First-principles data

B6OS6 in P-3m1, no. 164
functional: r2SCAN+rVV10
cell volume (13 atoms): 175.8 Å³

CsNpTe2 in P6_3/mmc, no. 194
functional: r2SCAN+rVV10
cell volume: 327.4 Å³
number of formula units Z: 2

Pb5Bi in R32, no. 155
functional: PBE
cell volume (hexagonal axes): 571.7 Å³
number of formula units Z: 3

PtPbBi in F-43m, no. 216
functional: r2SCAN+rVV10
cell volume: 307.3 Å³
number of atoms in the cell: 12